Calculated properties

HSE06, as a correction to r²SCAN gives the (110) facet of Pb2ZrTiO6 [I4mm, No. 107] a surface electron affinity by HSE06 of 2.06 eV and a surface ionisation energy by HSE06 at the most stable face of 5.46 eV.